Simulation summary

Q: What does r2SCAN+rVV10 give for AsTeSe4 (C2/m)?
A: The unit cell volume (12 atoms) is 300.7 Å³.

Q: What does LDA give for HfSi2 (Fddd)?
A: The unit cell volume (24 atoms) is 372.3 Å³.

Task: estimate the r2SCAN result for NiRh2Se4 (C2/m).
Answer: unit cell volume (Z = 2) 257.6 Å³

Q: What does r2SCAN+rVV10 give for LaY3As4 (Cmmm)?
A: The unit cell volume is 411.0 Å³ and the number of formula units Z is 2.

Task: estimate the MACE-MPA-0+D3(BJ) (machine-learned potential) result for LaYAl2O6 (P-3m1).
Answer: unit cell volume 126.1 Å³ and number of formula units Z 1

Q: What does r2SCAN give for zincblende LiBr (remark: doubtful)?
A: The unit cell volume (Z = 4) is 198.2 Å³.

Task: estimate the SevenNet-0 (machine-learned potential) result for Pd4GeSi3 (R3).
Answer: unit cell volume (hexagonal axes) 359.1 Å³ and number of formula units Z 3

Q: What does PBEsol give for Mn3NiN (Pm-3m)?
A: The unit cell volume is 51.86 Å³ and the number of formula units Z is 1.

Task: estimate the r2SCAN result for LiMgPdSn (F-43m).
Answer: unit cell volume (16 atoms) 270.9 Å³

Q: What does r2SCAN+D3(BJ)-ATM give for CdSnPAs (I212121)?
A: The unit cell volume is 424.9 Å³ and the number of atoms in the cell is 16.

Q: What does r2SCAN give for PbCdO3 (Pnma)?
A: The unit cell volume (Z = 4) is 267.4 Å³.

Task: estimate the r2SCAN result for Fe2SbTe3 (Pm).
Answer: unit cell volume 128.3 Å³ and number of atoms in the cell 6

Q: What does Stillinger-Weber (force field) give for ordered ZnS0.5Se0.5 (P3m1)?
A: The unit cell volume is 85.70 Å³ and the number of atoms in the cell is 4.

Q: What does HSEsol give for K3AlH6 (P2_1/c)?
A: The unit cell volume (Z = 2) is 297.4 Å³.

Task: estimate the PET-OMat-S (machine-learned potential) result for Hf3Zr3PdSb2 (P-62m).
Answer: unit cell volume 195.0 Å³ and number of formula units Z 1

Q: What does PBEsol give for ScAuSn (P-62m)?
A: The unit cell volume is 185.8 Å³ and the number of atoms in the cell is 9.

Q: What does r2SCAN+rVV10 give for Re2WMoTe8 (Pm)?
A: The unit cell volume (12 atoms) is 312.4 Å³.

Q: What does SevenNet-0 (machine-learned potential) give for CrRu3Al2 (Cmmm)?
A: The unit cell volume (12 atoms) is 160.0 Å³ and the volume per atom is 13.33 Å³.

Task: estimate the PBEsol+D3(BJ) result for BaCaZn2Ga2 (P-3m1).
Answer: unit cell volume 133.9 Å³ and number of atoms in the cell 6

Q: What does PBEsol give for Na5Mg3Ti2S10 (C2/m)?
A: The unit cell volume (40 atoms) is 751.6 Å³.

Task: estimate the PBE result for W2MoSi6 (C2/m).
Answer: unit cell volume 245.7 Å³, number of formula units Z 2 and volume per atom 13.65 Å³

Q: What does r2SCAN give for GdPdGa2 (Cmcm)?
A: The unit cell volume is 297.9 Å³ and the number of atoms in the cell is 16.

Task: estimate the PBEsol result for K2BrCl (Cmmm).
Answer: unit cell volume 755.5 Å³ and number of atoms in the cell 16

Task: estimate the r2SCAN result for Ga2Al2As2O9 (Pbam).
Answer: unit cell volume (Z = 2) 348.9 Å³